* I-42d ZnGeAs2(100) on F-43m GaAs(100), fit 2: r2SCAN+rVV10 with HSE06 band edges (remark: not checked against measurements) valence offset (film less substrate) 0.10 eV, conduction offset (film less substrate) -0.19 eV
* orthorhombic GaRu4V3 (Pmmm, #47): r2SCAN field gradient Vzz (Ga) -3.00 ×10²¹ V/m², field gradient's asymmetry (Ga) 0.96, quadrupole coupling size (Ga) 12.4 MHz, highest NQR line (Ga) 7.08 MHz
* monoclinic Ce2CaK3O6 (C2/m, #12): r2SCAN+U shear modulus 42.6 GPa, Young's modulus 108 GPa, Poisson ratio 0.27, density 4.35 g/cm³, hydrostatic bulk modulus 75.3 GPa, universal anisotropy index 0.45
* amorphous Sn52In38Zn10 oxide: r2SCAN+rVV10 (remark: a learned potential made the glass) Cahill-Pohl minimum thermal conductivity at 300 K 0.92 W/(m K), Cahill-Pohl minimum thermal conductivity at high temperature 1.0 W/(m K), longitudinal speed of sound 5.05 km/s, transverse speed of sound 2.56 km/s
* orthorhombic Zn3Se2Te (Imm2, #44): Stillinger-Weber (force field) lowest optical phonon at the zone centre (negative if imaginary) 89.81 cm⁻¹
* orthorhombic ordered Cs0.75K0.25Br (Cmmm, #65): HSE06 calculated band gap 5.48 eV
* orthorhombic IrBa2O5 (Pnma, #62), (101) surface plane, terminated by 2 O, with Ba beneath, from the bulk band edges: r2SCAN surface electron affinity 3.54 eV
* Zn5Al3 (Cmmm): r2SCAN unscreened plasma energy of free electrons 11.22 eV, least unscreened plasma energy over polarisations 10.94 eV, lowest plasmon 13.92 eV, plasmonic quality −ε1/ε2 at 633 nm 1.3, sunlight absorbed by an opaque piece 11 %, daylight through a 10 nm film 13 %
* rhombohedral WSc6O12 (R-3, #148), hydrogen at an interstitial site (H_i), at the defect's most favorable μ limit: r2SCAN with HSE06 band edges formation energy with Fermi level at valence band top (charge +1) -1.95 eV, formation energy with Fermi level at valence band top (charge 0) 1.73 eV, formation energy with Fermi level at valence band top (charge -1) 5.44 eV
* orthorhombic Mn2CaNP (Cmcm, #63): r2SCAN-L density of states within about 0.2 eV of the Fermi level 0.547 states/eV per atom, spin polarisation near the Fermi level -23.60 %, largest spin moment on one atom 1.323 μB
* tetragonal CoSr3ON2 (P4/mmm, #123): r2SCAN and HSE06 highest polar longitudinal frequency 802 cm-1
* CaHg3Cl8 (Cm): r2SCAN+rVV10 field gradient Vzz (Ca) -2.67 ×10²¹ V/m², field gradient's asymmetry (Ca) 0.75, quadrupole coupling size (Ca) 2.64 MHz, highest NQR line (Ca) 0.531 MHz
* rhombohedral Am3Mg2Sb3O14 (R-3m, #166): r2SCAN mean Bader basin volume (Mg) 5.2 Å³, mean Bader basin volume (Am) 17.2 Å³, mean Bader basin volume (Sb) 8.9 Å³, mean Bader basin volume (O) 13.5 Å³
* tetragonal Ga4PtIr (I4_1/amd, #141): r2SCAN mean Bader charge (Ir) -1.42 e, mean Bader charge (Pt) -1.35 e, mean Bader charge (Ga) 0.69 e
* rhombohedral Ni3Ca (R-3m, #166), (0001) surface plane, terminated by half a plane of Ni, with Ca beneath: r2SCAN surface energy 1.22 J/m2
* orthorhombic Pt6PdNb (Fmmm, #69): r2SCAN interband ε2 (0.5 eV) 153, interband ε2 (0.75 eV) 105, interband ε2 (1 eV) 70, interband ε2 (1.25 eV) 52, interband ε2 (1.5 eV) 44, interband ε2 (2 eV) 32
* cubic BiInY6O2 (Fm-3m, #225), uniaxially strained by +0.5% along [110]: PET-OMAD-S (machine-learned potential) lowest optical phonon at the zone centre (negative if imaginary) 82.53 cm⁻¹
* AlNbO4 (F-43m): PBEsol lowest optical phonon at the zone centre (negative if imaginary) 49.67 cm⁻¹, mean electronic relative permittivity 2.314, long-wavelength refractive index (mean over directions) 1.521, birefringence (extraordinary less ordinary index) 0.000
* monoclinic TcPbO3 (C2/c, #15): HSE06 calculated least direct gap 2.47 eV
* wurtzite GaN (P63mc), Mn on Ga's site next to interstitial Li: HSE06 transition level above valence band (+2/+1) 0.46 eV, transition level below conduction band (+2/+1) 2.74 eV, transition level above valence band (+1/0) 1.09 eV, transition level below conduction band (+1/0) 2.10 eV
* Sc2NiGa (Fm-3m): r2SCAN interband ε2 (3 eV) 13, interband ε2 (5 eV) 8.6
* hexagonal Ge3Sb2O9 (P6_3/m, #176), hole carriers: r2SCAN + SOC Seebeck coefficient at 900 K (doping 1e+18 per cm³) 699 μV/K, Seebeck coefficient at 900 K (doping 1e+19 per cm³) 501 μV/K, Seebeck coefficient at 900 K (doping 1e+20 per cm³) 305 μV/K, Seebeck coefficient at 900 K (doping 1e+21 per cm³) 121 μV/K
* tetragonal RhTbSi3 (I4mm, #107): HSE06 undoped conductivity over relaxation time (300 K) 450 ×10¹⁸ per Ω m s, undoped conductivity over relaxation time (600 K) 450 ×10¹⁸ per Ω m s, undoped conductivity over relaxation time (900 K) 450 ×10¹⁸ per Ω m s
* trigonal RhMnCs2H6 (P-3m1, #164): r2SCAN (remark: has imaginary modes) most imaginary phonon frequency -13 cm-1
* monoclinic Zn3Au2Ca (C2/m, #12): r2SCAN plasma frequency 4.83 eV, rms Fermi velocity 7.72 ×10⁵ m/s, resistivity times mean free path 17.4 ×10⁻¹⁶ Ω m², lowest plasma frequency 3.44 eV, highest plasma frequency 6.00 eV, resistivity times mean free path along best axis 11.9 ×10⁻¹⁶ Ω m²
* rhombohedral CeNiB2O6 (R-3, #148): r2SCAN+U electron density of states mass 48 m_e, effective density of conduction states at 300 K 8.4e+21 per cm³, distance to the next conduction band of its spin 0.01 eV, hole mass 5.3 m_e, hole density of states mass 7.0 m_e, effective density of valence states at 300 K 4.6e+20 per cm³
* hexagonal CdTe, tellurium antisite on the cadmium site (TeCd): DD-RSH-CAM (remark: further charges may be stable) transition level above valence band (+2/+1) 0.28 eV, transition level below conduction band (+2/+1) 1.75 eV, transition level above valence band (+1/0) 0.60 eV, transition level below conduction band (+1/0) 1.43 eV, transition level above valence band (0/-2) 1.67 eV, transition level below conduction band (0/-2) 0.36 eV
* triclinic CuCsSb2Cl8 (P-1, #2): r2SCAN+rVV10 field gradient Vzz (Cs) -2.81 ×10²¹ V/m², field gradient's asymmetry (Cs) 0.82, quadrupole coupling size (Cs) 0.233 MHz, highest NQR line (Cs) 0.046 MHz, field gradient Vzz (Cu) -8.62 ×10²¹ V/m², field gradient's asymmetry (Cu) 0.39
* monoclinic NpRb3Ge2O8 (C2/m, #12): r2SCAN formation energy -2.26 eV/atom
* rhombohedral Zr6CSn (R-3, #148): PBEsol bulk modulus 111 GPa
* monoclinic W2MgO6 (C2/m, #12): r2SCAN+U density 7.35 g/cm³
* tetragonal HfNiAs2 (P4/nmm, #129), (100) surface plane, 7.6 Å thick film: PBEsol+DMFT largest lasting moment of a d shell in the paramagnet 0.098 μB, largest instantaneous moment of a d shell 0.995 μB, mass enhancement of the quasiparticles 1.182